Calculated properties

When Sr$_{2}$SiO$_{4}$ (Fddd, orthorhombic) is calculated with MACE-MPA-0 (machine-learned potential), the cell volume is 879.3 Å³ and the number of formula units Z is 8. We ran PET-OMat-S (machine-learned potential) on Li$_{2}$PbHfSe$_{4}$ (Pmm2, orthorhombic) and found that its cell volume is 195.2 Å³ and its number of atoms in the cell is 8. When GeGa$_{2}$S$_{4}$ (R$\bar{3}$m, rhombohedral) is calculated with DFT (LDA), the cell volume (hexagonal axes, 21 atoms) is 386.3 Å³. When Nb$_{2}$WTiC$_{4}$ (P3m1, trigonal) is calculated with r²SCAN+SOC, the cell volume is 88.47 Å³ and the number of atoms in the cell is 8. When CsCl-type IrGa is calculated with rSCAN, the cell volume is 27.70 Å³ and the number of atoms in the cell is 2. When Pt2Ni2GeSi3 (Pm) is calculated with DFT-PBEsol, the cell volume is 109.9 Å³, the number of formula units Z is 1 and the volume per atom is 13.74 Å³. We ran r²SCAN+SOC on Y$_{2}$ScZn$_{3}$ (P4/mmm, tetragonal) and found that its cell volume is 127.2 Å³, its number of atoms in the cell is 6 and its volume per atom is 21.20 Å³. We ran PET-OMat-S (machine-learned potential) on delafossite-type CuTaN$_{2}$ and found that its cell volume (hexagonal axes, 12 atoms) is 151.2 Å³ and its volume per atom is 12.60 Å³. When Mg$_{2}$PbSiP$_{4}$ (I$\bar{4}$, tetragonal) is calculated with DFT-HSE06, the cell volume is 374.9 Å³ and the number of atoms in the cell is 16. We ran MACE-MPA-0 (machine-learned potential) on KLaZrTiO$_{6}$ (P2/m, monoclinic) and found that its cell volume is 133.0 Å³ and its number of atoms in the cell is 10. When AgGaSSe (R3m) is calculated with DFT (LDA), the cell volume (hexagonal axes, 12 atoms) is 253.7 Å³. When Be$_{3}$MnAu$_{3}$Li (R3, rhombohedral) is calculated with PET-OMat-S (machine-learned potential), the cell volume (hexagonal axes) is 322.0 Å³, the number of atoms in the cell is 24 and the volume per atom is 13.42 Å³. When A15 Mo$_{3}$Ga is calculated with r²SCANh, the cell volume is 119.4 Å³ and the number of formula units Z is 2. When MgMo$_{2}$O$_{7}$ (R$\bar{3}$, rhombohedral) is calculated with DFT-r2SCAN, the cell volume (hexagonal axes, 30 atoms) is 569.4 Å³. When Ag$_{2}$MnI$_{6}$ (Fm$\bar{3}$m, cubic) is calculated with DFT-r2SCAN, the cell volume is 1271 Å³, the number of formula units Z is 4 and the volume per atom is 35.30 Å³. We ran DFT-r2SCAN on LaAgAs$_{2}$ (Pbcm, orthorhombic) and found that its cell volume (Z = 8) is 737.0 Å³. When Y2Ga3Ge (Pmm2) is calculated with r²SCAN+rVV10, the cell volume is 121.9 Å³ and the number of atoms in the cell is 6. When Ca2Mg5Y (I4/mmm) is calculated with r²SCAN+D3(BJ)-ATM, the cell volume (16 atoms) is 437.2 Å³. When Sc$_{2}$ZrZn$_{3}$ (P4/mmm, tetragonal) is calculated with DFT (LDA), the cell volume (6 atoms) is 103.9 Å³ and the volume per atom is 17.32 Å³. We ran rev-vdW-DF2 on SrSnS$_{2}$ (Amm2, orthorhombic) and found that its cell volume (Z = 2) is 203.5 Å³. When Mg$_{2}$Si (P$\bar{6}$2m, hexagonal) is calculated with PET-MAD-S 1.6 (machine-learned potential), the cell volume is 174.4 Å³, the number of atoms in the cell is 9 and the volume per atom is 19.38 Å³. When C$_{6}$H$_{4}$BF$_{3}$O$_{2}$ (P2$_{1}$/c, monoclinic) is calculated with r²SCAN+rVV10, the cell volume (Z = 4) is 609.3 Å³. When TiF4 (I4/mmm) is calculated with DFT (LDA) (remark: doubtful: it relaxed to a cell whose proportions differ from the given one's by over 8%), the cell volume is 111.3 Å³ and the number of formula units Z is 2. We ran DFT-HSE06 on IrCuO$_{4}$ (Cmmm, orthorhombic) and found that its cell volume (Z = 2) is 123.3 Å³ and its volume per atom is 10.28 Å³.